* NiAg2CuO4 in P2/m, +1% biaxial strain in the (001) plane, other dimensions held: PBEsol+DMFT largest long-lived d-shell local moment in the paramagnetic state 1.774 μB, max. instantaneous d moment 1.834 μB
* diamond cubic Si in Fd-3m: optB88-vdW longitudinal sound speed 8.71 km/s, transverse sound speed c<sub>T</sub> 5.28 km/s, Debye temperature (Θ<sub>D</sub>) 633 K; vs measured: longitudinal speed of sound 8.43 km/s (approximate), transverse speed of sound 5.39 km/s (single crystal), Debye temperature 625 K (diamond, mean value)
* K4EuP2S8 in Ibam: r2SCAN+rVV10 onset of opposite-spin states below the top of the valence band 2.48 eV, energy separation between the spin-up and spin-down conduction band minima 0.02 eV
* LaSc<sub>2</sub>NO<sub>2</sub> in P-3m1: BEEF-vdW E<sub>f</sub> -2.61 eV/atom
* TiFeRhAl in F-43m, (111) facet, Ti-terminated, with Rh beneath and, on the other side, Fe-terminated, with Al beneath: r²SCAN mean surface excess energy per unit area 3.18 J/m2, mean direction-averaged surface stress (tensile positive) 0.4 N/m
* ZnHfN<sub>2</sub> in P3m1: r²SCAN static relative permittivity 33.9
* Mn<sub>4</sub>Ga<sub>5</sub>Al<sub>4</sub>Si<sub>2</sub> in P-1: r²SCAN maximum on-site magnetic moment 2.65 μB, μ_0M_s 0.00 T, Fermi-level spin polarization magnitude 0.00 %
* Co2Sn3Pb in Fmm2, at 6 GPa: PBEsol (remark: without LO-TO splitting) highest-frequency Γ mode without LO–TO splitting 240 cm^-1
* TaNb2Mn8Al in P3m1: r²SCAN Ta 5d PDOS at E<sub>F</sub> (states/eV/Ta atom) 0.68, Nb 4d PDOS at E<sub>F</sub> (states/eV/Nb atom) 0.85, Mn 3d PDOS at E<sub>F</sub> (states/eV/Mn atom) 0.56, Al 3p PDOS at E<sub>F</sub> (states/eV/Al atom) 0.16
* NaNbO<sub>2</sub> in P6<sub>3</sub>/mmc, (0001) facet: r²SCAN valence band maximum below the vacuum level 2.73 eV
* K2Au2SnS4 in P-1: r2SCAN+rVV10 ratio of bulk modulus to shear modulus 2.39, speed of sound (longitudinal) 2.67 km/s, shear sound velocity 1.38 km/s, Debye sound velocity v<sub>D</sub> 1.55 km/s, Debye temperature (Θ<sub>D</sub>) 155 K, minimum lattice thermal conductivity 0.34 W m-1 K-1
* Y<sub>3</sub>CoZn<sub>2</sub> in P4/mmm: PBEsol+SOC magnetic moment 0.08 Bohr magnetons per atom
* LaCoIn<sub>5</sub> in P4/mmm: PET-OMat-S (machine-learned potential) V/N 24.0 Å3/atom
* Ga<sub>3</sub>BN<sub>2</sub>P<sub>2</sub> in P-4m2, on the lattice of Al3BN2P2: sX-LDA calculated minimum direct energy gap 0.748 eV
* Sr<sub>2</sub>AuZn<sub>4</sub>Sn<sub>3</sub> in P-4m2: r²SCAN Im ε<sub>inter</sub> at ħω = 3 eV 16, Im ε<sub>inter</sub> at ħω = 5 eV 5.8
* In<sub>5</sub>GaN<sub>2</sub>Bi<sub>4</sub> in C2: r²SCAN V/N 27.0 Å3/atom